compound, symmetry, functional, result
In10GaSn intermetallic, No. 5, PET-OMAD-S (machine-learned potential), unit cell volume (Z = 2) 604.3 Å³
MoReSe4, Cm, rev-vdW-DF2, cell volume (12 atoms) 244.0 Å³
FeNiP, P-62m, PET-OMat-S (machine-learned potential), unit-cell volume (Z = 3) 99.14 Å³; volume per atom 11.02 Å³
C4O6, No. 14, rVV10, cell volume V 222.8 Å³; number of formula units Z 2; volume per atom 11.14 Å³